- polar orthorhombic hafnium dioxide in Pca2<sub>1</sub>, Al<sub>Hf</sub>-Si<sub>Hf</sub> complex: HSE06 (remark: the host may rearrange around Al_Hf–Si_Hf(+2); the host may rearrange around Al_Hf(+1)) binding energy E<sub>b</sub> (Al<sub>Hf</sub><sup>+</sup> + Si<sub>Hf</sub><sup>+</sup> → (Al<sub>Hf</sub>–Si<sub>Hf</sub>)<sup>2+</sup>, positive if bound) 0.72 eV
- zinc-blende GaAs in F-43m, Zn on Ga's site next to a vacancy of As: HSE06 (remark: the host may rearrange around Zn_Ga–v_As(-2); v_As can rearrange into a lower defect) binding energy E<sub>b</sub> (Zn<sub>Ga</sub><sup>-</sup> + Va<sub>As</sub><sup>-</sup> → (Zn<sub>Ga</sub>–Va<sub>As</sub>)<sup>2-</sup>, positive if bound) 0.06 eV